Task: estimate the rigid-ion Morse (force field) result for ordered Sr₀.₅Ca₀.₅ZrO₃ (Pmn2₁, #31).
Answer: ΔE_mix vs. Pnma SrZrO₃ and Pnma CaZrO₃ 12.66 meV/atom